Calculated properties

crystal, space group, theory, remark, result
Sc3Sn, Pm-3m, rMS-RPBEl, -, unit cell volume (Z = 1) 93.72 Å³
Ag2SiF6, Fm-3m, PBEsol+D3, -, cell volume V (36 atoms) 432.0 Å³; volume per atom 12.00 Å³
KSnSeS2, P1, GGA-PBEsol, -, unit cell volume (Z = 2) 285.6 Å³
Zr3CoZn2, P4/mmm, PET-OMat-S (machine-learned potential), not the ground state, unit cell volume 106.7 Å³; number of atoms in the cell 6; volume per atom 17.78 Å³
C16H10Br2F4N6O2, P-1, r²SCAN+rVV10, -, volume of the unit cell 437.6 Å³; number of atoms in the cell 40
InGaS3, P6_3/mmc, SevenNet-0 (machine-learned potential), -, unit cell volume (Z = 2) 218.8 Å³; volume per atom 21.88 Å³
ordered Ga0.5Al0.5BSb2, Amm2, Hartree-Fock+SOC, -, unit cell volume 386.7 Å³; number of atoms in the cell 16
ordered W0.5Mo0.5, Cmme, EAM (force field), -, conventional cell volume (8 atoms) 126.2 Å³
ZrRh2Au, P4/mmm, GGA-PBEsol, -, volume of the unit cell (4 atoms) 62.58 Å³
Mg7Sn2Sb2, Fd-3m, r²SCAN+rVV10, -, unit cell volume 2384 Å³; number of atoms in the cell 88
tetragonal GeS2, I-42d, PET-MAD-S 1.6 (machine-learned potential), -, cell volume (12 atoms) 291.9 Å³
NiRh2Sb3, Pnma, r²SCAN+rVV10, -, conventional cell volume (24 atoms) 440.2 Å³; volume per atom 18.34 Å³